With r2SCAN+rVV10, we obtain for AcIn<sub>2</sub>RbBr<sub>6</sub> [R3] a Rb-site V<sub>zz</sub> of 3.53 ×10²¹ V/m², an asymmetry parameter of the electric field gradient at Rb of 0.00, a magnitude of C<sub>Q</sub>(Rb) of 11.4 MHz, a highest Rb NQR frequency of 5.71 MHz, an Ac-site V<sub>zz</sub> of 9.75 ×10²¹ V/m² and an asymmetry parameter of the electric field gradient at Ac of 0.00. With BEEF-vdW, we obtain for Zn<sub>2</sub>LaGe<sub>2</sub> [P-3m1] an E<sub>f</sub> of -0.4 eV per atom. With GGA-PBEsol, we obtain for YLaLi<sub>2</sub>S<sub>4</sub> [I-4m2] a bulk modulus of 53 GPa. With r²SCAN, we obtain for WTa [C2/m] an optical dielectric constant (imaginary part, 633 nm) of 22. With r2SCAN+rVV10, we obtain for AcAgPo2 [R-3m] a total magnetic moment per atom of 0.0 μ_B/atom. Calculations on BaSi2O2N2 [P21/c] with an estimate of Ce³⁺'s light (r2SCAN+U ΔSCF and a learned potential's force constants) yield an estimated Stokes shift of the Ce³⁺ emission of 0.32 eV and an estimated PL linewidth of each Ce(III) doublet component at T = 300 K of 218 meV. With r²SCAN, we obtain for PuCsH<sub>2</sub>F<sub>6</sub> [C2/c] a convex hull distance ΔE<sub>hull</sub> of 63 meV atom⁻¹, an atomization energy per atom of 4.32 eV per atom, a crystal density of 5.20 g/cc and a spin-orbit-corrected formation energy per atom of -2.921 eV per atom. With r2SCAN+rVV10, we obtain for LaCaTlCl<sub>6</sub> [P-31c] a number of electrons in occupied 3p states per Cl atom of 5.5 and an occupied Cl 3p band centre relative to the VBM of -1.83 eV. With r2SCAN+rVV10, we obtain for Ag2MgSnTe4 [I-42m] a bulk modulus of 43 GPa. With HSE, we obtain for B on Be's site in wurtzite BeO [P63mc] (remark: B_Be(-4) can rearrange into a lower defect; B_Be(-4) may not be converged; shallow levels aren't counted) a most negative stable charge state of -4 e. Calculations on CoS<sub>2</sub>O<sub>6</sub>F<sub>2</sub> [P-3] with r2SCAN+U+rVV10 yield a mean phonon frequency ⟨ω⟩ for Co atoms of 202 cm-1, a mean phonon frequency ⟨ω⟩ for S atoms of 692 cm-1, a mean phonon frequency ⟨ω⟩ for O atoms of 530 cm-1 and a mean phonon frequency ⟨ω⟩ for F atoms of 362 cm-1. With r²SCAN, we obtain for AgPtPd<sub>2</sub>Sc<sub>4</sub> [R-3m] a Fermi-level DOS including spin-orbit effects of 0.56 per eV per atom.